| Crystal | Symmetry | Method | Atomic volume [Å³/atom] |
|---|---|---|---|
| trigonal In2MgRh3 | P-3m1, no. 164 | optB88-vdW | 17 |
| Mg2CdZnSe4 | I-42m | rev-vdW-DF2 | 26 |
| monoclinic Pd8GeP2 | C2/m, no. 12 | r2SCAN | 15 |
| Cu2ZnSnSe2S2 | Fmm2 | r2SCAN | 21 |